Simulation summary

Crystal & Symmetry & Theory & Remark & Result \\
\hline
tetragonal Mn$_7$NiN$_2$ (manganese nickel nitride) & P4/mmm, no. 123 & PBEsol & doubtful & conventional cell volume (10 atoms) 102.9 Å³ \\
monoclinic Al$_3$InSi$_2$S$_2$ & C2, no. 5 & LDA & - & cell volume 354.1 Å³; number of atoms in the cell 16 \\
hexagonal Co$_5$Ni intermetallic & P$\bar{6}$2m, no. 189 & r2SCAN & - & unit cell volume 63.60 Å³; number of atoms in the cell 6 \\
tetragonal Zr$_6$Os$_4$Tl$_3$ intermetallic & I4/mmm, no. 139 & r2SCAN & - & volume of the unit cell 522.9 Å³; number of atoms in the cell 26 \\
orthorhombic K$_2$Li$_2$ZrSe$_4$ (potassium lithium zirconium selenide) & C222, no. 21 & vdW-DF2 & - & unit-cell volume 547.9 Å³; number of atoms in the cell 18 \\
tetragonal SnF$_4$ (tin(IV) fluoride) & I4/mmm, no. 139 & r2SCAN+rVV10 & - & volume of the unit cell (Z = 2) 126.6 Å³ \\
rhombohedral ZnGaMoO$_4$ (zinc gallium molybdenum oxide) & R3m, no. 160 & r2SCAN+U & - & cell volume (hexagonal axes) 239.6 Å³; number of atoms in the cell 21; volume per atom 11.41 Å³ \\
half-Heusler TiNiSi & - & LDA & - & conventional cell volume 163.5 Å³; number of formula units Z 4; volume per atom 13.63 Å³ \\
MgZnSeTe & R3m & PET-OMat-S (machine-learned potential) & - & unit cell volume (hexagonal axes) 341.2 Å³; number of atoms in the cell 12; volume per atom 28.43 Å³ \\
orthorhombic Fe$_3$Pd$_3$Mn$_2$ intermetallic & Pmmm, no. 47 & r2SCAN & not the ground state & conventional cell volume (Z = 1) 112.7 Å³ \\
orthorhombic Sn$_3$S$_2$Se & Immm, no. 71 & PBEsol & - & unit cell volume 294.8 Å³; number of atoms in the cell 12 \\
orthorhombic Au$_2$GaSn$_2$ intermetallic & Cmc2$_1$, no. 36 & PET-OMat-S (machine-learned potential) & - & conventional cell volume (20 atoms) 498.2 Å³ \\
WCl4 & C2/m & rev-vdW-DF2 & - & unit cell volume (Z = 4) 462.6 Å³; volume per atom 23.13 Å³ \\
orthorhombic Na$_2$VO$_2$N & Pna2$_1$, no. 33 & r2SCAN+rVV10 & - & cell volume 336.5 Å³; number of formula units Z 4 \\
tetragonal TiAg intermetallic & P4/nmm, no. 129 & AM05 & - & conventional cell volume 65.66 Å³; number of formula units Z 2 \\
Pd3Ga & P63/mmc & PBEsol & - & unit-cell volume 115.1 Å³; number of formula units Z 2 \\
cubic ordered Mg$_{0.25}$Zn$_{1.75}$Si & P$\bar{4}$3m, no. 215 & r2SCAN & - & volume of the conventional unit cell (12 atoms) 205.3 Å³ \\
orthorhombic Ba$_2$NiSi$_3$ (barium nickel silicide) & Pmm2, no. 25 & r2SCAN+rVV10 & - & unit cell volume 146.1 Å³; number of atoms in the cell 6 \\
hexagonal BiNbC$_2$ (bismuth niobium carbide) & P6$_3$mc, no. 186 & r2SCAN+D3(BJ)-ATM & - & conventional cell volume 154.2 Å³; number of formula units Z 2 \\
rock-salt YSb & Fm-3m & PET-OMAD-S (machine-learned potential) & - & unit-cell volume 228.6 Å³; number of formula units Z 4 \\
rhombohedral Pd$_2$Sn$_4$Sb (palladium tin antimonide) & R$\bar{3}$m, no. 166 & PBEsol & - & cell volume (hexagonal axes, 21 atoms) 496.8 Å³ \\
LiYbO2 & R-3m & BEEF-vdW & - & unit cell volume (hexagonal axes) 141.7 Å³; number of atoms in the cell 12; volume per atom 11.81 Å³ \\
rhombohedral Mg$_3$Cd$_5$S$_8$ (magnesium cadmium sulfide) & R3m, no. 160 & r2SCAN & - & volume of the unit cell (hexagonal axes) 1169 Å³; number of formula units Z 3 \\
rhombohedral CaLa$_2$Pt$_3$As$_3$ (calcium lanthanum platinum arsenide) & R$\bar{3}$c, no. 167 & r2SCAN & - & unit cell volume (hexagonal axes, 54 atoms) 1201 Å³; volume per atom 22.24 Å³ \\
marcasite-type ruthenium diarsenide & - & PBE & - & volume of the unit cell (Z = 2) 103.4 Å³ \\
tetragonal HfFe$_2$Pd$_5$ intermetallic & I4/mmm, no. 139 & r2SCAN & - & unit cell volume 237.4 Å³; number of atoms in the cell 16 \\
tetragonal Cu$_2$NI & I$\bar{4}$m2, no. 119 & PET-OMAD-S (machine-learned potential) & - & unit cell volume (Z = 2) 154.6 Å³; volume per atom 19.32 Å³ \\
orthorhombic MgAg$_2$GeTe$_4$ & Ama2, no. 40 & HSE06 & - & volume of the unit cell (Z = 4) 1026 Å³; volume per atom 32.07 Å³ \\
tetragonal IrAuSn$_4$ intermetallic & P4/mmm, no. 123 & r2SCAN-L & - & unit cell volume (6 atoms) 141.9 Å³ \\
Tl2CdSnTe4 & I-42m & HSEsol & - & unit-cell volume (Z = 2) 509.1 Å³ \\
Sc2GaN & P63/mmc & r2SCAN & - & cell volume (Z = 2) 125.8 Å³; volume per atom 15.73 Å³ \\
triclinic Co$_3$CrO$_4$(OH)$_4$ & P$\bar{1}$, no. 2 & r2SCAN+rVV10 & - & cell volume 218.6 Å³; number of atoms in the cell 32; volume per atom 6.830 Å³ \\